{"formula": "melt-quenched amorphous La₂Si₂O₇", "case": "Fᵢ, average over sites, Fermi level at the valence band maximum, referenced to the F₂ molecule", "xc": "hybrid DFT (HSE06)", "remark": "this method failed its lab check; a learned potential made the glass; the carrier often lies away from the defect", "ΔE_f (charge state 0) [eV]": -1.60}